Q: What does r²SCAN give for CaHgGa in P-6m2?
A: The cell volume V (Z = 1) is 69.51 Å³.

Task: estimate the r2SCAN+rVV10 result for CoNb2O6 in Pbcn.
Answer: unit cell volume 402.5 Å³ and number of formula units Z 4

Q: What does PBEsol give for NbAs in I4_1md?
A: The volume of the unit cell is 137.3 Å³, the number of formula units Z is 4 and the volume per atom is 17.16 Å³.

Q: What does PET-OMat-S (machine-learned potential) give for Cu2CdI4 in Fmm2?
A: The unit cell volume (Z = 4) is 958.2 Å³.

Task: estimate the PBE+D3(BJ) result for In2GaP2As in Imm2.
Answer: unit cell volume (12 atoms) 297.9 Å³

Task: estimate the r²SCAN result for HfZr2TaN4 in P2/m.
Answer: unit cell volume (8 atoms) 92.32 Å³

Q: What does r²SCAN give for CeCrOS2 in C2/m?
A: The volume of the conventional unit cell (20 atoms) is 339.8 Å³ and the volume per atom is 16.99 Å³.

Q: What does PET-OMat-S (machine-learned potential) give for In2GaP3 in Imm2?
A: The unit cell volume is 293.4 Å³ and the number of atoms in the cell is 12.

Q: What does PET-OMat-S+D3(BJ) (machine-learned potential) give for rhombohedral SbI3?
A: The volume of the unit cell (hexagonal axes, Z = 6) is 968.5 Å³.

Task: estimate the r²SCAN result for Mn2HgPo4 in Fd-3m.
Answer: conventional cell volume 1822 Å³ and number of atoms in the cell 56

Q: What does r²SCAN give for Tl2LiTiCl6 in P-3m1?
A: The volume of the unit cell is 254.0 Å³ and the number of atoms in the cell is 10.

Q: What does r²SCAN give for Y5MgAl3 in P6_3/mcm?
A: The unit cell volume is 463.7 Å³ and the number of formula units Z is 2.

Task: estimate the vdW-DF3-opt1 result for Ru2NiAl4 in R-3m.
Answer: unit cell volume (hexagonal axes) 300.1 Å³, number of formula units Z 3 and volume per atom 14.29 Å³

Task: estimate the r2SCAN+rVV10 result for Cs2BeTiTe4 in Fddd.
Answer: volume of the conventional unit cell (64 atoms) 2465 Å³

Task: estimate the r2SCAN+rVV10 result for K2Al2As2O7 in P6_3mc.
Answer: cell volume (Z = 2) 420.4 Å³

Task: estimate the LDA result for PtAgCuAl in Pmmm.
Answer: cell volume V 55.44 Å³ and number of atoms in the cell 4

Task: estimate the PBE result for TiV2NbO8 in Pm.
Answer: cell volume V 207.8 Å³ and number of atoms in the cell 12

Q: What does PBEsol give for RbK2TaO8 in I-4?
A: The cell volume (Z = 2) is 371.4 Å³.

Task: estimate the HSE06 result for Pt3Fe4 in R3.
Answer: cell volume (hexagonal axes, 21 atoms) 300.6 Å³ and volume per atom 14.31 Å³

Q: What does r²SCAN give for B5P4Sb in Imm2?
A: The cell volume is 255.5 Å³ and the number of formula units Z is 2.

Task: estimate the N12 result for ScCuS2 in R-3m.
Answer: unit cell volume (hexagonal axes) 251.3 Å³ and number of formula units Z 3

Q: What does SevenNet-l3i5+D3(BJ) (machine-learned potential) give for LuAl3O6 in R-3?
A: The conventional cell volume (hexagonal axes, Z = 6) is 582.3 Å³ and the volume per atom is 9.704 Å³.

Q: What does r²SCAN give for Ba2MgAsP in Cmc21?
A: The volume of the conventional unit cell is 634.6 Å³, the number of atoms in the cell is 20 and the volume per atom is 31.73 Å³.

Task: estimate the LDA result for GeF4 in I-43m.
Answer: conventional cell volume 134.9 Å³, number of atoms in the cell 10 and volume per atom 13.49 Å³